Simulation summary

r²SCAN predicts that tetragonal Fe2 Ta1 Te4 (space group #121) has a volume per atom of 31.5 A^3/atom.
r²SCAN gives tetragonal Cu4 Li4 Mn1 P1 (space group #85) a ΔE_f of -0.12 eV per atom.
r²SCAN gives hexagonal O1 Si3 Zr5 (space group #193) a room-temperature resistivity of 52.6 uOhm cm.
r²SCAN predicts that orthorhombic Al1 Li1 Sn5 (space group #44) has a net magnetization of 0.00 μB/atom.
PBE+D3(BJ) gives a two-dimensional structure of orthorhombic Br1 Cl1 N2 Ti2 (space group #25) (3-layer stack) a cleaving energy of 0.30 J m-2.
r²SCAN predicts that trigonal Ag1 P2 Sc1 Se6 (space group #163) has a net magnetization of 0.00 μB/atom.
MACE-MPA-0 (machine-learned potential) gives D022 titanium trialuminide (uniaxially strained by +1% along [110]) a strain energy of 1.316 meV per atom and a uniaxial stress (+ tensile, − compressive) of 2.669 GPa.
r²SCAN gives CsAgMgI4 (space group I222) a net magnetization of 0.00 μB/atom.